Computed values

Formula & Symmetry & System & Theory & ΔEf(q = 0) with the Fermi energy at the VBM [eV] \\
\hline
Hg2ZnTe3 & Cc & Hg on Zn's site, in the growth that favours it most & r2SCAN+rVV10 with HSE06 band edges & 0.04 \\